formula, symmetry, theory, remark, result
AgCaGe2, "Pnma, no. 62", MACE-MPA-0 (machine-learned potential), -, unit cell volume 349.8 Å³; number of atoms in the cell 16; volume per atom 21.86 Å³
CS2, "Pbcn, no. 60", r2SCAN+D3(BJ), -, conventional cell volume (12 atoms) 313.5 Å³
cubic TiCaO3, -, SevenNet-l3i5+D3(BJ) (machine-learned potential), -, volume of the unit cell (Z = 1) 57.62 Å³; volume per atom 11.52 Å³
SnNaK2As2, "Ibam, no. 72", r2SCAN+rVV10, -, conventional cell volume 713.5 Å³; number of atoms in the cell 24
Sn4GeSi7, "Pm, no. 6", PET-OMAD-S (machine-learned potential), -, cell volume (Z = 1) 293.8 Å³; volume per atom 24.48 Å³
Sr2P2S6, "P21/c, no. 14", r²SCAN, -, unit-cell volume 484.8 Å³; number of formula units Z 2
monoclinic Ni3Ta, -, r²SCAN, -, cell volume V 192.4 Å³; number of formula units Z 4; volume per atom 12.03 Å³
Y3N2, R-3m, r2SCAN+rVV10, -, volume of the unit cell (hexagonal axes) 275.1 Å³; number of formula units Z 3
Ga3Pd4La2Si, "P-4m2, no. 115", r²SCAN, -, volume of the conventional unit cell 193.1 Å³; number of atoms in the cell 10
Fe7CuC2, "P4/mmm, no. 123", PET-OMat-S (machine-learned potential), -, unit cell volume (Z = 1) 106.9 Å³; volume per atom 10.69 Å³
ordered Hf0.5Zr0.5O2, "P-4m2, no. 115", SevenNet-0 (machine-learned potential), -, unit cell volume 68.96 Å³; number of atoms in the cell 6; volume per atom 11.49 Å³
MgHSCl, "Pmn21, no. 31", r²SCAN, -, unit-cell volume 139.8 Å³; number of atoms in the cell 8
CH3NH3TlGe2Cl5F, "P1, no. 1", r2SCAN+rVV10, -, cell volume V (Z = 1) 295.8 Å³
LaHfF7, P21, r²SCAN, -, unit cell volume (18 atoms) 311.0 Å³
Pt4Co2Cu2Fe, "Cm, no. 8", r²SCAN, -, cell volume 241.2 Å³; number of atoms in the cell 18; volume per atom 13.40 Å³
Nb2W3, "R-3m, no. 166", SevenNet-l3i5 (machine-learned potential), -, unit-cell volume (hexagonal axes) 252.2 Å³; number of atoms in the cell 15; volume per atom 16.81 Å³
CoLiSiO4, "Imma, no. 74", r2SCAN+U, -, unit-cell volume 240.5 Å³; number of atoms in the cell 28
PtSnVS6, "Cm, no. 8", rev-vdW-DF2, -, unit-cell volume (Z = 2) 354.1 Å³; volume per atom 19.67 Å³
Sc2HgSe4, "P2/m, no. 10", r2SCAN+rVV10, -, unit-cell volume 180.2 Å³; number of formula units Z 1
ThGeO4, I41/amd, revTPSS, -, unit cell volume (24 atoms) 347.3 Å³
SnCdBr4, "C2/m, no. 12", r2SCAN+rVV10, -, unit cell volume (Z = 2) 376.6 Å³
CdSr2Si2O7, "P-421m, no. 113", LAK, -, cell volume V 361.9 Å³; number of formula units Z 2; volume per atom 15.08 Å³
InSbSe, "Cm, no. 8", rev-vdW-DF2, -, volume of the unit cell (Z = 4) 403.8 Å³
Zr2CrSi6, C222, GGA-PBE, -, cell volume (18 atoms) 272.8 Å³; volume per atom 15.16 Å³
Al3Ga2RuSc3, "P-62m, no. 189", SCAN, -, volume of the unit cell (Z = 1) 157.0 Å³
YRuRhAs2, I-4m2, r²SCAN, -, unit cell volume (Z = 2) 173.8 Å³
Al3HgZn2Sc6, "Cmmm, no. 65", GGA-PBEsol, -, volume of the conventional unit cell (Z = 2) 454.5 Å³
AlTi3Ag3Co, "C222, no. 21", MACE-MPA-0 (machine-learned potential), doubtful: it relaxed to a cell whose proportions differ from the given one's by over 8%, unit cell volume (Z = 2) 256.8 Å³
Au5SbS4, "Pbcm, no. 57", r2SCAN+rVV10, -, unit cell volume 951.6 Å³; number of formula units Z 4
C9H7BrCl3N3, "P21, no. 4", r2SCAN+rVV10, -, volume of the conventional unit cell (46 atoms) 574.5 Å³; volume per atom 12.49 Å³
Al2Ru, "P-3m1, no. 164", GGA-PBEsol, -, unit-cell volume 44.19 Å³; number of atoms in the cell 3; volume per atom 14.73 Å³
CuCl2, "Cc, no. 9", r2SCAN+rVV10, -, cell volume V (12 atoms) 243.4 Å³